First-principles data

Within r2SCAN+rVV10, Fd-3m CoCr2O4(100) on Fm-3m MgO(100) is found to have an interface separation energy of 1.27 J/m², a smallest cross-interface atomic separation of 1.97 Å and an interface dipole Δ of 1.06 eV.
Within WC, cubic Co1 Rh1 (space group #221) (remark: doubtful: it includes the strain energy of another functional's geometry) is found to have a structural energy difference relative to the C2/m form of 129.1 meV atom⁻¹.
Within r2SCAN, hexagonal Ge1 La1 Pt1 (space group #187) is found to have a mean atomic volume of 23 Å3/atom.
Within vdW-DF3-opt2, monoclinic Ca1 O5 Si1 Ti1 (space group #15) is found to have an effective isotropic shear modulus μ of 68.4 GPa, a polycrystalline elastic modulus E of 175 GPa, an aggregate Poisson's ratio of 0.276, a stiffness matrix element C11 of 202 GPa, a stiffness matrix element C12 of 77.3 GPa and a stiffness matrix element C13 of 62.1 GPa.
Within SCAN+rVV10, cubic Co8 Mn4 Pb3 Sn1 (space group #221) (+1.6% uniaxial strain along [001]) is found to have a N(E) within ~0.4 eV of E_F of 0.620 states/eV per atom, a spin polarization near the Fermi level of -15.85 % and a largest atomic spin magnetic moment of 3.623 μB.
Ti on Hf's site next to Y on Hf's site in HfZrO4 (space group Pc) (an ordered alloy) was studied in HSE06 (remark: the host may rearrange around Ti_Hf–Y_Hf(+1)), where its defect magnetic moment μ in the q = +1 state equals 2 μB.
B2 MgAg (space group Pm-3m) was studied in optB86b-vdW, where its cell length a equals 3.303 Å. In the lab, MgAg (Pm-3m) shows a = 3.287 Å (CsCl type (B2)).
tetragonal Fr2 Hg1 O2 (space group #139) was studied in r2SCAN, where its ΔE vs. competing phases equals -248 meV atom⁻¹.
Within r2SCAN+rVV10, monoclinic As1 Sb1 (space group #12) is found to have a N(E) within ~0.2 eV of E_F of 0.071 states/eV per atom.
orthorhombic Ba1 Sn1 Sr1 (space group #62) was studied in r2SCAN, where its energy above the convex hull equals 0.0 meV atom⁻¹, its cohesive energy (E_coh) equals 3.16 eV atom⁻¹, its density equals 4.58 g/cm³ and its heat of formation with spin-orbit effects included equals -0.793 eV atom⁻¹.
cristobalite-type AlPO4 (space group I-4) (+1.5% uniaxial strain along [100]) was studied in PBEsol, where its strain energy equals 0.144 meV atom⁻¹ and its uniaxial normal stress (compression negative) equals 0.692 GPa.
Within r2SCAN, Sr6Bi2O11 (space group P1) is found to have a ΔH_f of -2.4 eV atom⁻¹.
rhombohedral C1 Ge1 W2 (space group #160) was studied in PBEsol (remark: without LO-TO splitting), where its top zone-centre optical mode equals 609 cm-1.
Within r2SCAN, hexagonal As1 Ni1 Zr1 (space group #187) is found to have a ΔH_f of -1.0 eV atom⁻¹.
Within r2SCAN+U, orthorhombic Ni1 O8 Ru1 Sr4 (space group #65) is found to have a principal component of the electric field gradient at the nickel site of 3.66 ×10²¹ V/m², an electric field gradient asymmetry η at the nickel nucleus of 0.00, a magnitude of e²qQ/h at the Ni site of 14.3 MHz, a highest zero-field quadrupole resonance frequency of the Ni nuclei of 7.16 MHz, a principal component of the electric field gradient at the ruthenium site of 0.38 ×10²¹ V/m² and an electric field gradient asymmetry η at the ruthenium nucleus of 0.35.
A V_Hf-S_O pair in monoclinic HfO₂ was studied in HSE06 (remark: the host may rearrange around S_O–v_Hf(+4); S_O–v_Hf(0) can rearrange into a lower defect; S_O–v_Hf can rearrange into a lower defect), where its trap level E_t − E_v (+4/0) equals 2.13 eV and its trap depth E_c − E_t (+4/0) equals 3.55 eV.
tetragonal Co2 Ga3 Mn1 (space group #123) was studied in r2SCAN, harmonic, where its max. phonon freq. (r2SCAN) equals 284 cm-1, its softest cell-doubling zone-boundary phonon in r2SCAN (imaginary frequencies given as negative) equals 54 cm-1, its upper-to-lower edge frequency ratio of the lowest phonon band gap (r2SCAN, 1 if no gap) equals 1 and its harmonic vibrational heat capacity per unit volume at 298 K calculated with r2SCAN equals 3.116 MJ/(m³·K).
hexagonal Ru1 Te2 Ti6 (space group #189) was studied in r2SCAN, where its rigidity modulus equals 58.8 GPa, its elastic modulus (E) equals 153 GPa, its Poisson's ratio σ equals 0.30, its density equals 6.66 g/cm³, its bulk modulus equals 129 GPa and its universal anisotropic index equals 0.19.
monoclinic C₄H₈CuN₄O₈ (space group #15) was studied in r2SCAN+rVV10, where its band-gap shift per unit pressure equals 87.6 meV/GPa, its calculated change in band gap per unit volumetric strain equals -2.29 eV, its calculated slope of the minimum direct gap vs. ln(V/V_0) equals -2.34 eV and its bulk modulus equals 26.1 GPa.
orthorhombic Ge1 Se5 Sr2 Te1 (space group #36) was studied in r2SCAN+rVV10, where its ΔH_f equals -1.1 eV atom⁻¹.
Within HSE06, trigonal B3 Li1 Na1 Si1 (space group #164) is found to have a calculated minimum vertical gap between the valence and conduction bands of 2.27 eV.
Fe3Sc on amorphous ZrO2 was studied in r2SCAN (remark: a learned potential made the glass; this method failed a lab check: effective work function on HfO₂), where its effective work function of the metal on the dielectric equals 3.653 eV.
Ca3SiN3F (space group C2/c) was studied in r2SCAN, where its m_h at 26° to [100] equals 2.1 m_0, its m_h* at 9° from [101] equals 6.7 m_0 and its hole eff. mass (b direction) equals 6.8 m_0.
Within r2SCAN, tetragonal Ag1 Au2 Ca1 (space group #123) is found to have a closest Au–Au contact distance of 2.86 Å, an Ag–Au nearest-neighbor distance of 2.91 Å and a Ca–Au nearest-neighbor distance of 3.07 Å.
CaFe2O4-type BaLa₂O₄ (at 300 K) was studied in r2SCAN, where its lattice thermal conductivity κ_L equals 1.9 W m-1 K-1, its monoisotopic lattice thermal conductivity equals 1.9 W m-1 K-1, its κ_lat (grain size 100 nm) equals 1.6 W m-1 K-1, its phonon thermal diffusivity equals 0.90 mm²/s, its C_V equals 2.06 MJ/(m³ K) and its heat-capacity-weighted anharmonic phonon linewidth as a percentage of frequency equals 5.3.
Within HSE06, monoclinic Ag4 F9 Mg2 (space group #15) is found to have a calculated single-spin-channel band gap of 3.80 eV.
monoclinic WP₂ (+1.5% biaxial strain in the (100) plane) was studied in r2SCAN, where its N(E) within ~0.2 eV of E_F equals 0.277 states/eV per atom, its strain energy equals 7.991 meV atom⁻¹ and its mean in-plane stress σ_∥ (positive = tensile) equals 5.691 GPa.
Within r2SCAN, orthorhombic Ba2 Cu3 Na1 O6 (space group #69) is found to have an energy above the convex hull of 0.0 meV atom⁻¹, a cohesive energy (E_coh) of 4.49 eV atom⁻¹ and a density of 5.63 g/cm³.
orthorhombic Ba2 Ga1 Hg3 (space group #25) (on the lattice of Ba2Ag3Ga) was studied in PBEsol, where its lowest optical phonon frequency at Γ (imaginary shown as negative) equals 46.87 cm-1.
Within r2SCAN, monoclinic N5 Ti2 V3 (space group #12) is found to have a rigidity modulus of 189 GPa and an elastic modulus (E) of 460 GPa.
Within r2SCAN, monoclinic Ni1 Pt5 (space group #12) is found to have a magnitude of the Ni spin magnetic moment with spin-orbit coupling of 1.19 μB, a magnitude of the Pt spin magnetic moment with spin-orbit coupling of 0.22 μB and a total spin moment (SOC included) of 2.22 μB per formula unit.
Within rev-vdW-DF2, hcp Re (space group P63/mmc) is found to have a stiffness matrix element C33 of 686 GPa, a stiffness matrix element C44 of 160 GPa and a stiffness matrix element C66 of 176 GPa. In the lab, it shows a C33 of 683.5 GPa (hexagonal, single crystal, 298 K), a C44 of 161 GPa (hexagonal, single crystal, 298 K) and a C66 of 171.4 GPa (hexagonal, single crystal, 298 K).